DFT results

## CaLa₂O₄ (Fd3̄m, no. 227)
LDA results
unit-cell volume (Z = 8): 992.7 Å³